{"formula": "BaMgInSn2", "sg": "I-4m2, tetragonal", "xc": "HSE06", "elastic constant C33 [GPa]": 60.01, "elastic constant C44 [GPa]": 9.23, "Poisson's ratio (Hill average)": 0.344, "longitudinal speed of sound in a polycrystal [km/s]": 3.176, "transverse speed of sound in a polycrystal [km/s]": 1.551, "elastic Debye temperature [K]": 166.4}
{"formula": "NbRh3", "sg": "Pm-3m, cubic", "xc": "vdW-DF3-opt2", "elastic constant C33 [GPa]": 424, "elastic constant C44 [GPa]": 191, "elastic constant C66 [GPa]": 191}
{"formula": "Hg2SiSe4", "sg": "I-4, tetragonal", "xc": "PBEsol", "elastic constant C33 [GPa]": 42.28, "elastic constant C44 [GPa]": 20.87, "highest zone-centre vibration of the computed cell [cm⁻¹]": 415.1, "Poisson's ratio (Hill average)": 0.278, "longitudinal speed of sound in a polycrystal [km/s]": 2.932, "transverse speed of sound in a polycrystal [km/s]": 1.627}
{"formula": "cubic dithallium dicadmium sulfate", "xc": "optB88-vdW", "elastic constant C33 [GPa]": 62.7, "elastic constant C44 [GPa]": 18.4, "elastic constant C66 [GPa]": 18.4, "experimental value": "C44 19.5 GPa (I (cubic), single crystal, Brillouin scattering)"}